compound, space group, system, method, remark, result
SrMgSn6, Amm2, -, r²SCAN, -, calculated energy band gap 0.00 eV
ordered Hg0.25Zn0.75Te, "Pmn2_1, orthorhombic", zinc self-interstitial (Zn_i), HSE06, further charges may be stable, double donor level (+2/+1) above E_v 0.71 eV; double donor level (+2/+1) below E_c 0.94 eV; donor level (+1/0) above E_v 0.91 eV; donor level (+1/0) below E_c 0.74 eV